Calculated properties

Sc4PdPt2Ag (R-3m, No. 166) / r2SCAN / E above hull 7 meV/atom / atomization energy per atom 5.28 eV per atom / D(EF) 0.56 per eV per atom / band-structure Sommerfeld coefficient γ_band 10.64 mJ/(mol K²) / density ρ 8.96 g/cc / ΔEf with SOC -0.965 eV per atom
Na2PuZrTe4 (P2/m, No. 10) / r2SCAN+rVV10 / E above hull 19 meV/atom / atomization energy per atom 3.97 eV per atom / D(EF) 0.45 per eV per atom / band-structure Sommerfeld coefficient γ_band 8.40 mJ/(mol K²) / density ρ 6.15 g/cc / ΔEf with SOC -1.204 eV per atom
Y2MoO6 (C2/c) / r2SCAN / heat capacity Cv at 50 K 24.3 J/(mol K) / heat capacity Cv at 100 K 72.9 J/(mol K) / heat capacity Cv at 200 K 137.7 J/(mol K) / heat capacity Cv at 298 K 171.0 J/(mol K) / heat capacity Cv at 600 K 207.0 J/(mol K) / heat capacity Cv at 1000 K 217.8 J/(mol K)
NaCl-type LaTe / PBEsol + SOC / superconducting gap parameter Δ 0.024 meV / λL 47 nm / coherence length 4000 nm / γ (with electron-phonon mass enhancement) 4.8 mJ/(K² mol of formula units) / Fermi-level density of states g(EF) summed over spin 0.73 per eV per atom / plasma frequency 5.0 eV [experimental value: Sommerfeld coefficient 5.24 mJ/(mol K²) (NaCl type, separated from specific heat at medium temperatures)]
Hf3Si2 (P4/mbm, No. 127) / r2SCAN / vibrational entropy at 50 K 13.0 J/(mol K) / vibrational entropy at 100 K 47.0 J/(mol K) / vibrational entropy at 200 K 106.5 J/(mol K) / vibrational entropy at 298 K 149.5 J/(mol K) / vibrational entropy at 600 K 232.5 J/(mol K) / vibrational entropy at 1000 K 295.0 J/(mol K)
Fe3Al2Si3 (P-1, No. 2) / r2SCAN, harmonic / upper bound over lower bound of the lowest forbidden phonon frequency range (DFT-r2SCAN, 1 if there is none) 1 / zero-point energy (r2SCAN) 58.1 meV/atom / vibrational entropy S_vib at 298 K (r2SCAN) 150.4 J/(mol K)
CuSc2Se4 (Fd-3m) / r2SCAN / E above hull 51 meV/atom / atomization energy per atom 4.57 eV per atom / D(EF) 0.38 per eV per atom / band-structure Sommerfeld coefficient γ_band 6.30 mJ/(mol K²) / density ρ 4.84 g/cc
LaSc2Mg3 (P4/mmm, No. 123) / r2SCAN / E above hull 49 meV/atom / atomization energy per atom 2.91 eV per atom / D(EF) 0.87 per eV per atom / band-structure Sommerfeld coefficient γ_band 12.36 mJ/(mol K²) / density ρ 3.23 g/cc
chalcopyrite AgGaTe2 / r2SCAN / mean linear thermal expansivity at 300 K 8.158 ×10⁻⁶ K⁻¹ / thermodynamic Grüneisen parameter γth at 300 K 0.867 / Cp (300 K) 97.28 J/(mol K) / third-law entropy at 298.15 K 179.00 J/(mol K) [experimental value: linear thermal expansion coefficient 4.2 10⁻⁶/K, standard entropy 186.8 J/(mol K) (298 K, EMF)]
Sr3Rh2Sn4 (C2/m, No. 12) / r2SCAN / E above hull 39 meV/atom / atomization energy per atom 3.95 eV per atom / D(EF) 0.56 per eV per atom / band-structure Sommerfeld coefficient γ_band 11.88 mJ/(mol K²) / density ρ 6.37 g/cc / ΔEf with SOC -0.692 eV per atom
Hf3TiCrN4 (Cm) / PBEsol+DMFT / Sommerfeld coefficient γ 19.197 mJ/(mol K²)
BiInIrO6 (P-31c, No. 163) / r2SCAN / E above hull 60 meV/atom / atomization energy per atom 4.36 eV per atom / D(EF) 0.04 per eV per atom / band-structure Sommerfeld coefficient γ_band 0.90 mJ/(mol K²) / density ρ 8.43 g/cc / ΔEf with SOC -1.104 eV per atom
La8CuIn2 (C2/m) / r2SCAN / E above hull 20 meV/atom / atomization energy per atom 3.95 eV per atom / D(EF) 0.79 per eV per atom / band-structure Sommerfeld coefficient γ_band 20.5 mJ/(mol K²) / density ρ 6.66 g/cc
HfNi4As4 (C2/m) / PET-MAD, harmonic, on a structure that the potential relaxed and DFT didn't / edge ratio ν_high/ν_low of the lowest-lying vibrational band gap predicted by an ML potential (1 for a gapless spectrum) 1 / ZPE (MLIP) 31.2 meV/atom / vibrational entropy at 298 K from a machine-learning potential 295.2 J/(mol K)
KNi3Ge2 (P63/mmc, No. 194) / a learned potential, harmonic, at constant volume, without any electrons' part, on a structure that the potential relaxed and DFT didn't / harmonic phonon heat capacity at 298 K calculated with a machine-learned potential 140.4 J/(mol K)
NdRu2Si2 (I4/mmm) / r2SCAN / E above hull 0.0 meV/atom / D(EF) 0.41 per eV per atom / band-structure Sommerfeld coefficient γ_band 4.85 mJ/(mol K²) / density ρ 7.73 g/cc